Simulation summary

Ti3Nb2Ga2 (space group #166) | r2SCAN | main component V_zz of the EFG tensor at Nb: -3.17 ×10²¹ V/m² | η_Q(Nb): 0.00 | Nb NQCC (absolute value): 24.6 MHz | highest pure quadrupole resonance frequency of niobium: 4.09 MHz | main component V_zz of the EFG tensor at Ga: 2.14 ×10²¹ V/m² | η_Q(Ga): 0.00
Hf2FeRh (space group #225) | r2SCAN+SOC | m_orb(Fe) for M ∥ c: 0.018 Bohr magnetons | m_orb(Rh) for M ∥ c: 0.020 Bohr magnetons | Fe orbital moment for magnetization along the a axis: 0.020 Bohr magnetons
Cu2MoO4 (space group #70) | r2SCAN | c-axis hole mass m_h,c: 5.3 m_0 | effective mass of holes in the b direction: 6.0 m_0 | a-axis hole mass m_h,a: 9.1 m_0
In3Sb (space group #47) | r2SCAN+rVV10 | unscreened intraband plasma energy: 7.77 eV | lowest bare plasma energy over all polarisations: 6.60 eV | energy of the lowest plasmon mode: 11.89 eV | Q_LSP (−ε′/ε″) at 633 nm: 1.4 | opaque-surface solar absorptance α_sol: 17 % | fraction of daylight transmitted by a 10-nm-thick film: 11 %
Sc2GaVO6 (space group #146) | r2SCAN+U | nearest-neighbour bond length d(Ga–O): 1.94 Å | nearest-neighbour bond length d(V–O): 1.98 Å | nearest-neighbour bond length d(Sc–O): 2.05 Å
ScPdGa2 (010) (space group #63), terminated by Pd over 2 Ga | r2SCAN | Δz of surface Pd (positive away from the slab center): -0.25 Å
Ba2MgF6 (space group I4/mmm) | HSE06 | computed minimum vertical band gap: 9.109 eV
Mn2InGaO6 (space group #146) | r2SCAN+U | elastic constant C15: -11.9 GPa
PdCuAl2 (space group #123) | r2SCAN | computed E_gap: 0.00 eV
TlSrLaCl6 (space group P-31c) | r2SCAN+rVV10 | Bader partial charge averaged over Tl sites: 0.79 e | Bader partial charge averaged over Sr sites: 1.63 e | Bader partial charge averaged over La sites: 2.12 e | Bader partial charge averaged over Cl sites: -0.76 e
Ba3HfF10 (space group #63), missing F atom (v_F), 8f site at (0, 0.4, 0.04), most favorable growth conditions for the defect | r2SCAN with HSE06 band edges | defect formation energy at mid-gap: -1.95 eV
K4Np3PuS8 (space group R-3m) | r2SCAN+rVV10 | magnetization M: 1.06 Bohr magnetons per atom